DFT results

formula; space group; theory; remark; result
Mg2LaAg; #216; DFT-LDA; -; unit cell volume (16 atoms) 363.6 Å³
CaRuSi3; #65; PET-OMat-S (machine-learned potential); -; "cell volume 367.9 Å³; number of atoms in the cell 20; volume per atom 18.40 Å³"
orthorhombic cobalt monophosphide; -; r2SCAN meta-GGA; -; "cell volume 90.40 Å³; number of formula units Z 4"
Ti2Ir2In; #127; MACE-MPA-0 (machine-learned potential); -; unit-cell volume (Z = 2) 166.1 Å³
MoNi2; #227; HSE06 hybrid DFT; doubtful: a missing or small moment may come from starting with too little spin, or none; "cell volume V 284.2 Å³; number of atoms in the cell 24"
B1 indium phosphide; -; r2SCAN meta-GGA; -; "cell volume V (Z = 4) 165.9 Å³; volume per atom 20.74 Å³"
α-Ti; P63/mmc; AM05; -; "unit-cell volume (2 atoms) 33.34 Å³; volume per atom 16.67 Å³"
Ca3BiI3; #221; r2SCAN+rVV10; -; "cell volume 257.9 Å³; number of atoms in the cell 7"
Pb4S3Te; #65; DFT-LDA; -; "volume of the unit cell (16 atoms) 421.3 Å³; volume per atom 26.33 Å³"
AuAgCu2; P4/mmm; DFT-LDA; doubtful: it relaxed to a cell whose proportions differ from the given one's by over 8%; "unit cell volume (4 atoms) 54.91 Å³; volume per atom 13.73 Å³"
Ti3Zn2Ga; #123; PET-OMat-S (machine-learned potential); -; "unit cell volume 93.70 Å³; number of formula units Z 1"
Cd2TeSe; #115; bond-order (force field); -; "unit cell volume 122.5 Å³; number of formula units Z 1"
In4SbAs2P; P-42m; DFT-LDA; -; conventional cell volume (8 atoms) 227.1 Å³
PbNbS2; P-6m2; r2SCAN meta-GGA; -; unit cell volume (8 atoms) 172.2 Å³
Mg3Fe2O4(OH)4; #164; HSE06+D3; -; volume of the conventional unit cell (17 atoms) 154.9 Å³
CaSrHf2O6; #123; DFT (PBEsol); -; "volume of the unit cell 135.7 Å³; number of atoms in the cell 10; volume per atom 13.57 Å³"
HgBeZn2S2Se2; #3; r2SCAN-L; -; unit-cell volume (Z = 1) 170.8 Å³
InGa3Te3Se; #156; PET-OMat-S+D3(BJ) (machine-learned potential); -; "unit cell volume 238.0 Å³; number of atoms in the cell 8"
Th3PuTiN5; #44; r2SCAN meta-GGA; -; "unit cell volume 315.2 Å³; number of formula units Z 2; volume per atom 15.76 Å³"
cotunnite-type barium iodide; -; optB86b-vdW; -; "volume of the conventional unit cell 494.8 Å³; number of formula units Z 4"
La2NiIrO6; P21/c; r2SCAN+U; -; "unit cell volume (20 atoms) 248.8 Å³; volume per atom 12.44 Å³"
CsH2P; Cm; r2SCAN meta-GGA; -; "unit-cell volume 180.2 Å³; number of formula units Z 2"
FeIrNi6; #123; PET-OMat-S (machine-learned potential); -; cell volume (Z = 1) 92.02 Å³
Ce3EuErN5; #164; r2SCAN meta-GGA; -; unit cell volume (60 atoms) 951.6 Å³